* intermetallic InSnBi2 in P4/mmm, no. 123: r2SCAN+rVV10 In–Bi nearest-neighbor distance 3.34 angstrom, Sn–Bi nearest-neighbor distance 3.34 angstrom
* Sc3Ni4Sn2Si2 (scandium nickel tin silicide) in Immm, no. 71: r²SCAN real part of the dielectric function at 633 nm 8.4, imaginary part of the dielectric function at 633 nm 19
* Ca3Mg in P-6m2: r2SCAN+D3(BJ) E_form 0.06 eV atom⁻¹
* Ag2CaSiTe4 in I-42m: MACE-MPA-0 (machine-learned potential) lowest ω_opt(Γ) (< 0 if imaginary) 32.60 cm⁻¹
* Hf2TiN3 in P63mc: r²SCAN density 11.31 g/cm^3, energy above the convex hull of competing phases 48 meV atom⁻¹, cohesive energy 7.17 eV atom⁻¹, density of states at the Fermi level 0.38 per eV per atom
* intermetallic NiSn in P63/mmc, no. 194, uniaxially strained by -1.5% along [0001]: r2SCAN+SOC calculated band gap 0.00 eV
* AlB2-type TiB2 in P6/mmm, -0.75% uniaxial strain along [11-20]: CHGNet 0.3.0 (machine-learned potential) (remark: without LO-TO splitting) highest Γ-point phonon frequency 725 cm⁻¹
* C6H8Cl2N2Pt in P2/c, no. 13: rVV10 E_form -0.26 eV atom⁻¹
* Zr2Al4C5 (zirconium aluminum carbide) in R-3m, no. 166, (10-11) surface plane, top layer C, then Zr and Al: r²SCAN surface energy 2.82 J/m2
* intermetallic LaYRh4In2 in P-6m2, no. 187: r²SCAN bare intraband plasma frequency ħω_p 3.41 eV, minimum Drude plasma frequency over polarization directions 2.91 eV, first (lowest) plasmon energy 11.63 eV, plasmonic quality factor −ε_1/ε_2 at 633 nm 0.24, fraction of incident sunlight absorbed by an opaque specimen 39 %, visible light transmission (VLT) through a 10 nm film 23 %
* wurtzite AlN in P63mc, C on N's site next to C on N's site: HSE (remark: another spin is within 0.1 eV) total magnetic moment in charge state +2 0 μB
* tetragonal TmOI (001)/cubic ZnAl2O4 (100): r2SCAN+rVV10 shortest nearest-neighbour distance across the interface 2.49 angstrom, potential step due to the interface dipole -0.447 eV
* CsCd2MnBr8 (cesium cadmium manganese bromide) in P-1, no. 2: r2SCAN+U+rVV10 m_e* 3.40 m_0
* MgHfN2 (magnesium hafnium nitride) in I41/amd, no. 141: GW (G0W0@r2SCAN) calculated band gap 1.93 eV
* ZnBeS2 in Pna21, (110) surface, ending in BeS over BeS, from the bulk band edges: r²SCAN valence band maximum below the vacuum level 6.58 eV
* MgTa4Ir5 in P4/mmm: r²SCAN V/N 15.7 Å³/atom
* Mg2SbS in R-3m, no. 166: r²SCAN Mg-site V_zz -0.54 ×10²¹ V/m², η of the EFG at Mg 0.00, size of the Mg NMR quadrupolar coupling C_Q 2.61 MHz, Mg NQR frequency ν_NQR (highest line) 0.782 MHz, Sb-site V_zz -22.3 ×10²¹ V/m², η of the EFG at Sb 0.00
* Rb3(B12H12)At in R-3m, no. 166: r²SCAN r2SCAN band gap before spin-orbit correction 4.74 eV
* β-silver orthovanadate: r2SCAN + SOC (remark: The undoped crystal's own electrons and holes change the coefficient by 10 μV/K or more up to 10¹⁸ per cm³ at 600 K and up to 10¹⁹ at 900 K, and the second set's often at heavier doping and lower temperature too. Those values, of which some even have their sign reversed, hang on the gap, and on giving electrons and holes the same relaxation time. r2SCAN usually makes a gap too narrow. HSE06 gives these bands a gap of 1.98 eV) undoped thermopower S at 600 K with relaxation time inversely proportional to the DOS -710 μV/K, undoped thermopower S at 900 K with relaxation time inversely proportional to the DOS -484 μV/K
* Sr2Zr3O8 (strontium zirconium oxide) in C2/m, no. 12, point defect V_O, atomic position 4i: 0.4, 0, 0.55: r2SCAN with HSE06 band edges (remark: further charges may be stable) zero-phonon energy for hole capture at a centre of charge +1 3.43 eV, d_FC (hole capture, initial charge state +1) 1.15 eV, average phonon energy for hole capture in charge state +1 49 meV, lower-bound Huang-Rhys factor for capture of a hole by the defect with charge +1 23.6, classical activation barrier to radiationless hole capture at a centre of charge +1 1.12 eV, PL band maximum ħω_max for radiative capture of a VBM hole in charge state +1 2.27 eV
* Ca2CuF6 (calcium copper fluoride) in Cmce, no. 64: r²SCAN average Ca vibrational frequency ω_av 229 cm⁻¹, average Cu vibrational frequency ω_av 217 cm⁻¹, average F vibrational frequency ω_av 284 cm⁻¹
* ScYAsSb in R3m, no. 160: LDA electronic density of states near the Fermi level (within about 0.4 eV) 0.199 states/eV per atom
* KLaGe2O6 in Imm2, no. 44: LDA lowest ω_opt(Γ) (< 0 if imaginary) 55.86 cm⁻¹
* intermetallic AlCoRhNi in Pmmm, no. 47: MS-PBEl V/N 12.3 Å³/atom